Simulation summary

Calculations on BiLaK2Te4 (P2/m) with r2SCAN shifted to the HSE06 gap+SOC yield a calculated onset energy in excess of the band gap Eg of 0.21 eV, an energy at which direct absorption first reaches 10 per micrometre of 1.98 eV, a direct optical absorption coefficient α at λ = 589 nm of 19 per μm and a η_max of an ideal 0.5 μm thick solar cell (direct transitions only) of 25.0 %.